r2SCAN run on MgPd2Ga (space group Fm-3m, #225) finished: cell volume V = 238.1 Å³, number of atoms in the cell = 16
HSE06 run on Tl2MgSnTe4 (space group I-42m) finished: cell volume V = 538.4 Å³, number of atoms in the cell = 16
PBEsol run on Y2Al3BN6 (space group Cm, #8) finished: cell volume V = 279.5 Å³, number of formula units Z = 2
HSE06 run on Ba2Pb2Al2O7 (space group P-3m1, #164) finished: cell volume V = 219.2 Å³, number of formula units Z = 1, volume per atom = 16.86 Å³
PBEsol run on Zr5Sb3P (space group P6_3/mcm, #193) finished: cell volume V = 365.6 Å³, number of atoms in the cell = 18
r2SCAN run on SrHfAu2Ga2 (space group P-6m2, #187) finished: cell volume V (6 atoms) = 128.5 Å³
r2SCAN run on CoSc2VN4 (space group Cmcm, #63) finished: cell volume V (Z = 4) = 325.4 Å³, volume per atom = 10.17 Å³
r2SCAN run on Zr3GeO8 (space group Fmm2, #42) finished: cell volume V = 1069 Å³, number of formula units Z = 8